Q: What does PBEsol give for tetragonal ordered ZrTa1.5Nb0.5N [P4mm]?
A: The volume of the conventional unit cell (8 atoms) is 120.3 Å³ and the volume per atom is 15.04 Å³.

Q: What does r2SCAN+U give for rhombohedral F12 Fr2 K1 Mo3 [R-3m]?
A: The volume of the conventional unit cell (hexagonal axes, 54 atoms) is 1035 Å³.

Q: What does r2SCAN+rVV10 give for MgGeAs2 [I-42d]?
A: The volume of the conventional unit cell (16 atoms) is 390.7 Å³.

Q: What does r²SCAN give for MgZn2Al3 [Cmmm]?
A: The volume of the conventional unit cell (Z = 2) is 196.3 Å³.

Q: What does r2SCAN+D3(BJ)-ATM give for Mo6RhAg [Pm-3]?
A: The volume of the conventional unit cell is 123.0 Å³ and the number of atoms in the cell is 8.

Task: estimate the PBEsol result for orthorhombic N6 Nb2 W1 Zr3 [Cmmm].
Answer: volume of the conventional unit cell (Z = 2) 264.1 Å³

Task: estimate the PBEsol result for orthorhombic Ca4 Cu1 Se5 [Immm].
Answer: volume of the conventional unit cell 473.1 Å³ and number of atoms in the cell 20

Task: estimate the PBEsol result for orthorhombic Cd1 Cu1 La2 [Amm2].
Answer: volume of the conventional unit cell (Z = 2) 209.7 Å³

Q: What does PBEsol give for HgZn4Te5 [R3m]?
A: The volume of the conventional unit cell (hexagonal axes) is 876.3 Å³ and the number of formula units Z is 3.

Task: estimate the PET-OMat-S (machine-learned potential) result for cubic Ag3 Fe1 [Pm-3m] (remark: not the ground state).
Answer: volume of the conventional unit cell 66.91 Å³, number of formula units Z 1 and volume per atom 16.73 Å³

Q: What does r²SCAN give for hexagonal Al3 Ti2 Zr3 [P6_3/mcm]?
A: The volume of the conventional unit cell is 307.5 Å³, the number of formula units Z is 2 and the volume per atom is 19.22 Å³.

Q: What does PET-OMat-S+D3(BJ) (machine-learned potential) give for Sb2S3 [P-3m1]?
A: The volume of the conventional unit cell (Z = 1) is 120.6 Å³.

Task: estimate the r2SCAN+rVV10 result for RuSF2 [P21/c].
Answer: volume of the conventional unit cell (48 atoms) 667.2 Å³

Task: estimate the r²SCAN result for rhombohedral P3 Tl1 Zn4 [R-3m].
Answer: volume of the conventional unit cell (hexagonal axes, Z = 3) 481.0 Å³

Task: estimate the r²SCAN result for tetragonal Cs1 Rb2 Se4 Ta1 [I-42m].
Answer: volume of the conventional unit cell 609.2 Å³ and number of formula units Z 2

Task: estimate the PBEsol result for Ti6ZnAs2 [P-62m].
Answer: volume of the conventional unit cell 140.8 Å³ and number of formula units Z 1

Task: estimate the MACE-MPA-0 (machine-learned potential) result for hexagonal Ga1 Ti2 [P6_3/mmc].
Answer: volume of the conventional unit cell 97.51 Å³, number of formula units Z 2 and volume per atom 16.25 Å³

Task: estimate the rVV10 result for triclinic Mo1 S2 Se1 Te1 Zr1 [P1] (remark: doubtful: it relaxed to a cell whose proportions differ from the given one's by over 8%).
Answer: volume of the conventional unit cell (Z = 1) 137.5 Å³

Task: estimate the r2SCAN+U result for Mn3MoO6 [Ia-3].
Answer: volume of the conventional unit cell 896.0 Å³ and number of atoms in the cell 80

Task: estimate the r2SCAN+SOC result for tetragonal In1 Lu1 [P4/mmm].
Answer: volume of the conventional unit cell (Z = 1) 48.97 Å³

Q: What does MACE-MPA-0 (machine-learned potential) give for CsKCd2OSe2 [Cm]?
A: The volume of the conventional unit cell (14 atoms) is 410.3 Å³ and the volume per atom is 29.31 Å³.

Task: estimate the LDA result for monoclinic Pb1 Se2 Te2 Zn3 [Cm].
Answer: volume of the conventional unit cell 453.6 Å³ and number of atoms in the cell 16

Task: estimate the r²SCAN result for orthorhombic Cs2 Ni1 P2 [Cmcm].
Answer: volume of the conventional unit cell 602.8 Å³ and number of formula units Z 4

Task: estimate the PBEsol result for cubic N1 Nb4 [Pm-3m].
Answer: volume of the conventional unit cell (5 atoms) 76.92 Å³

Q: What does MACE-MPA-0 (machine-learned potential) give for cubic ordered Sc0.75In0.25N [Pm-3m]?
A: The volume of the conventional unit cell is 94.53 Å³, the number of atoms in the cell is 8 and the volume per atom is 11.82 Å³.

Task: estimate the r2SCAN+rVV10 result for monoclinic As3 Ni2 Ti4 [P2_1/m].
Answer: volume of the conventional unit cell 257.6 Å³ and number of atoms in the cell 18

Task: estimate the r²SCAN result for tetragonal Ba3 Cd1 N4 Ti1 [P4/nmm].
Answer: volume of the conventional unit cell (Z = 2) 361.4 Å³

Q: What does r²SCAN give for monoclinic Ge4 Ni3 [C2/m]?
A: The volume of the conventional unit cell is 196.3 Å³, the number of formula units Z is 2 and the volume per atom is 14.02 Å³.

Task: estimate the r²SCAN result for orthorhombic Al1 N3 Si1 Sr1 [Pmc2_1].
Answer: volume of the conventional unit cell 293.3 Å³ and number of formula units Z 4

Q: What does r²SCAN give for LaMnNi4 [P6222]?
A: The volume of the conventional unit cell (Z = 3) is 265.7 Å³.

Q: What does HSE06 give for Na4Ag2SbBi [Amm2]?
A: The volume of the conventional unit cell (Z = 2) is 434.7 Å³.

Task: estimate the MACE-MPA-0 (machine-learned potential) result for monoclinic Ba1 Ca1 O6 Ti2 [Pm].
Answer: volume of the conventional unit cell 126.9 Å³ and number of formula units Z 1